Computed values

crystal & symmetry & case & functional & DMFT bandgap Eg in the PM phase [eV] & largest dynamically screened local magnetic moment along a single axis in the paramagnetic phase (DMFT) [μB] & largest equal-time local moment along one axis in DMFT [μB] \\
\hline
Y12MnCo4Pb & Immm & double counting: fixed, bands: r2scan, kelvin: 600 & r2SCAN+DMFT at 600 K with a fixed double counting, paramagnetic & 0.0 & 2.90 & 3.21 \\
Y2Ru2O7 & Fd-3m & u: 5.2, double counting: following, bands: pbesol, kelvin: 600 & PBEsol+DMFT at 600 K with U = 5.2 eV, paramagnetic & 0.0 & 1.69 & 2.08 \\